Simulation summary

WMoSe6 (P4/mmm); DFT (LDA); unit cell volume: 229.8 Å³; number of formula units Z: 1; volume per atom: 28.72 Å³
In2Ga2P3As (Amm2); PET-MAD-S 1.6 (machine-learned potential); unit cell volume: 376.4 Å³; number of formula units Z: 2
La2Te4V (#55); r2SCAN+rVV10; unit cell volume (Z = 2): 451.9 Å³
Pb4S3Te (P-1); DFT (PBE); unit cell volume: 232.0 Å³; number of formula units Z: 1